{"compound": "MgF2 (101)/Ru (0001) interface", "method": "r2SCAN+rVV10", "remark": "an idealized interface; this method failed its lab check", "relaxed-ion inverse interface capacitance [m²/F]": -2.4, "interface contribution to EOT (relaxed ions) [Å]": -0.8}
{"compound": "Fd-3m C(111) on Fm-3m TiC(100)", "method": "r2SCAN+rVV10", "remark": "an idealized interface; this method failed its lab check", "relaxed-ion inverse interface capacitance [m²/F]": -3.5, "interface contribution to EOT (relaxed ions) [Å]": -1.2}